[r2SCAN] AuRh₂Sc₆ (space group Immm): ε′(633 nm) = -2.6, imaginary dielectric function ε2(633 nm) = 19
[r2SCAN] YLa₂O₃ (space group P-3m1): ε′(633 nm) = -8.9, imaginary dielectric function ε2(633 nm) = 5.0
[r2SCAN] Al₂IrTi₃N (space group Fd-3m): ε′(633 nm) = -2.9, imaginary dielectric function ε2(633 nm) = 17
[r2SCAN] AlAu₆La (space group P4/mmm): ε′(633 nm) = -9.4, imaginary dielectric function ε2(633 nm) = 12
[r2SCAN] WGeAs (space group C2/m): ε′(633 nm) = 19, imaginary dielectric function ε2(633 nm) = 13
[r2SCAN] RhCr₅ (space group Cmmm): ε′(633 nm) = 2.7, imaginary dielectric function ε2(633 nm) = 24
[r2SCAN] MnRu2Zn (space group P4/mmm): ε′(633 nm) = -7.3, imaginary dielectric function ε2(633 nm) = 26
[r2SCAN] Sn₅AgCa₂ (space group I-42m): ε′(633 nm) = -19, imaginary dielectric function ε2(633 nm) = 27
[r2SCAN] Al₆Ag₆Mg (space group P6/mmm): ε′(633 nm) = -16, imaginary dielectric function ε2(633 nm) = 26
[r2SCAN] Ti2TaPt5 (space group Ibam): ε′(633 nm) = 12, imaginary dielectric function ε2(633 nm) = 23
[r2SCAN] Ga₆Zn₂Sr (space group P4/mmm): ε′(633 nm) = -12, imaginary dielectric function ε2(633 nm) = 33
[r2SCAN+rVV10] Nb₂TaIn₂S₆ (space group R32): ε′(633 nm) = 8.2, imaginary dielectric function ε2(633 nm) = 9.7
[r2SCAN] BaYMn2S5 (space group P4/mmm): ε′(633 nm) = 7.5, imaginary dielectric function ε2(633 nm) = 1.4
[r2SCAN] Ga₂IrY (space group Cmcm): ε′(633 nm) = 2.2, imaginary dielectric function ε2(633 nm) = 20
[r2SCAN] Ta₂Eu₂O₇ (space group Cmcm): ε′(633 nm) = 3.6, imaginary dielectric function ε2(633 nm) = 1.4
[r2SCAN] Al₃Cu₂NiTi₂Sc (space group Amm2): ε′(633 nm) = -2.0, imaginary dielectric function ε2(633 nm) = 21
[r2SCAN] Ga₂Pt₂YLi (space group P-3m1): ε′(633 nm) = -5.6, imaginary dielectric function ε2(633 nm) = 14
[r2SCAN] Zn₂Mg₃La (space group C2/m): ε′(633 nm) = -8.4, imaginary dielectric function ε2(633 nm) = 22
[r2SCAN] AlCa₂SrO (space group P4/mmm): ε′(633 nm) = 6.6, imaginary dielectric function ε2(633 nm) = 9.3
[r2SCAN] AuSc₂As (space group Cmcm): ε′(633 nm) = 7.8, imaginary dielectric function ε2(633 nm) = 15
[r2SCAN] Ag2Zn2Ga (space group P4/mbm): ε′(633 nm) = -31, imaginary dielectric function ε2(633 nm) = 19
[r2SCAN] Sr2PtGa3Al4 (space group P-4m2): ε′(633 nm) = 7.4, imaginary dielectric function ε2(633 nm) = 24
[r2SCAN] GaSc₄TeSe₂ (space group P2/m): ε′(633 nm) = 0.86, imaginary dielectric function ε2(633 nm) = 11
[r2SCAN] SnVNb₆ (space group Pm-3): ε′(633 nm) = -6.8, imaginary dielectric function ε2(633 nm) = 29
[r2SCAN] Cu2MnAl Heusler alloy (space group Fm-3m): ε′(633 nm) = -8.7, imaginary dielectric function ε2(633 nm) = 6.6
[r2SCAN] Pd8Bi2P (space group Immm): ε′(633 nm) = -4.7, imaginary dielectric function ε2(633 nm) = 19
[r2SCAN+U] Ruddlesden-Popper Fe₃Sr₄O₁₀: ε′(633 nm) = 3.2, imaginary dielectric function ε2(633 nm) = 3.4
[r2SCAN] Al₂Au₁₀Sr (space group Fmmm): ε′(633 nm) = -16, imaginary dielectric function ε2(633 nm) = 18
[r2SCAN] Ir₇V (space group Fm-3m): ε′(633 nm) = -16, imaginary dielectric function ε2(633 nm) = 43
[r2SCAN] AlGaNi₂Fe₂Ti₂ (space group P-4m2): ε′(633 nm) = 7.9, imaginary dielectric function ε2(633 nm) = 20
[r2SCAN] PdRh₃Ca₂As₄ (space group P-4m2): ε′(633 nm) = -4.9, imaginary dielectric function ε2(633 nm) = 8.7
[r2SCAN] AlGaSr₂ (space group P2₁/m): ε′(633 nm) = -0.41, imaginary dielectric function ε2(633 nm) = 11